Calculated properties

| compound | theory | shortest distance across the interface [angstrom] | potential step due to the interface dipole [eV] |
|---|---|---|---|
| NiB(111) grown on cubic ZnS(110) | r2SCAN+rVV10 | 1.93 | 0.47 |
| LaS(100) grown on LaSF(001) | r2SCAN+rVV10 | 2.86 | -2.37 |